Calculations on monoclinic TiTeSe4 (P2/m, no. 10) with r2SCAN+rVV10 yield a calculated direct gap E_g,dir with spin-orbit coupling included of 0.24 eV.
Calculations on trigonal Hg2KCs3F8 (P-3m1, no. 164) with r2SCAN yield a calculated direct gap E_g,dir with spin-orbit coupling included of 3.42 eV.
With r2SCAN, we obtain for orthorhombic RaSi6N8 (Imm2, no. 44) a calculated direct gap E_g,dir with spin-orbit coupling included of 4.17 eV.
With r2SCAN+rVV10, we obtain for NaMgAuTe2 (P2/c) a calculated direct gap E_g,dir with spin-orbit coupling included of 1.54 eV.
With r2SCAN, we obtain for monoclinic K2Pt(H2O2)(CN)4 (C2/c, no. 15) a calculated direct gap E_g,dir with spin-orbit coupling included of 1.61 eV.
With r2SCAN+rVV10, we obtain for trigonal CaTlCsCl6 (P312, no. 149) a calculated direct gap E_g,dir with spin-orbit coupling included of 3.00 eV.
Calculations on monoclinic LaBaI5 (P2_1/m, no. 11) with r2SCAN+rVV10 yield a calculated direct gap E_g,dir with spin-orbit coupling included of 2.26 eV.
Calculations on triclinic Pa2Pd2PbS6 (P-1, no. 2) with r2SCAN yield a calculated direct gap E_g,dir with spin-orbit coupling included of 0.84 eV.